Computed values

1. Cu3Au-type TiIr$_3$, +2% biaxial strain in the (001) plane: HSE theoretical band gap 0.00 eV
2. CO2 (R-3c), at 1 GPa: PBEsol+D4 (remark: doubtful) hole effective mass (harmonic mean over directions) 4.332 m0
3. monoclinic Hf8 Mo1 Pt2 (C2/m, no. 12): r²SCAN ΔE$_f$ -0.41 eV per atom
4. MnTiSb2 (P-3m1), spins up-up-down: r²SCAN magnetic moment 0.35 Bohr magnetons per atom
5. MgSiN$_2$ (010)/CuInSe$_2$ (101) junction: r²SCAN+rVV10 with HSE06 band edges VBM of MgSiN$_2$ relative to CuInSe$_2$ -1.41 eV, CBM of MgSiN$_2$ relative to CuInSe$_2$ 3.44 eV
6. Ca2IrAl3 (P63/mmc): r²SCAN mean Bader atomic volume of calcium 13.7 Å³, mean Bader atomic volume of iridium 39.2 Å³, mean Bader atomic volume of aluminum 16.8 Å³
7. tetragonal Ga4 Ir1 Zn1 (I4/mcm, no. 140): r²SCAN number of electrons in occupied 5d states per Ir atom 8.1, band center ε_5d − E$_F$ of occupied Ir states -3.14 eV, number of electrons in occupied 3d states per Zn atom 9.9, band center ε_3d − E$_F$ of occupied Zn states -7.60 eV, number of electrons in occupied 4s states per Ga atom 1.2, band center ε_4s − E$_F$ of occupied Ga states -6.17 eV
8. rhombohedral O2 Pr1 Rb1 (R$\bar{3}$m, no. 166): r²SCAN ΔE$_f$ -2.74 eV per atom
9. C15 LaPt$_2$(111) surface (Fd$\bar{3}$m, no. 227), terminated by a half-occupied layer of Pt over La: r²SCAN tensile surface stress τ averaged over in-plane directions 2.6 N/m
10. trigonal Ba1 Ca2 Cs3 H9 (P$\bar{3}$m1, no. 164): r²SCAN energy above the convex hull 33 meV atom⁻¹, cohesive energy (E$_{coh}$) 2.43 eV per atom, volumetric mass density 3.18 g/cc
11. monoclinic Cd2 Mg1 S7 Zn4 (Cm, no. 8), neutral Va$_{\mathrm{S}}$ (site 6 of 7), 28-atom cell, from the pure elements: HSE energy of formation 3.17 eV
12. Hg$_{0.0625}$Mg$_{0.9375}$S$_{0.9375}$Te$_{0.0625}$/In$_x$Al$_{1-x}$P (x = 0.4375) heterojunction, strained to Ge (110): HSE06 with spin–orbit coupling theoretical bandgap of In$_{0.4375}$Al$_{0.5625}$P 2.196 eV
13. orthorhombic Ba1 Ca1 Mg1 P1 Sb1 (Cmc2$_1$, no. 36): r²SCAN+rVV10 electron effective mass along the a axis 0.17 m0, electron effective mass m$_e$* along the c direction 0.82 m0, electron effective mass along [010] 1.1 m0
14. orthorhombic Au1 La5 Sn2 (Pbam, no. 55): r²SCAN optical reflectivity R at 450 nm 46 %, optical reflectivity R at 550 nm 49 %, optical reflectivity R at 633 nm 52 %, optical reflectivity R at 650 nm 52 %
15. V2O3 (Iba2): HSE clamped-ion dielectric permittivity ε(∞) 5.07, refraction index 2.25, double refraction 0.008, sub-bandgap reflectance 0.148, electronic polarizability 7.15 Å³ per formula unit
16. amorphous Si66Y25Al9 oxynitride with 35% N: r²SCAN+rVV10 (remark: a learned potential made the glass) gravimetric density 3.443 g/cc, elastic modulus (E) 127 GPa, average cation coordination number 4.57, mean bond length ⟨d⟩ 1.918 Å, energy of formation from the elements -2.51 eV per atom